DFT results

Q: What does r²SCAN+U give for TiO (P1)?
A: The bandgap pressure coefficient α$_{P}$ is -10.8 meV/GPa, the calculated band-gap deformation potential dE_g/d ln V is 1.60 eV, the calculated dE_g^dir/d ln V is 2.17 eV, the log-log slope of magnetic moment versus volume is 1.67 and the inverse volume compressibility is 147 GPa.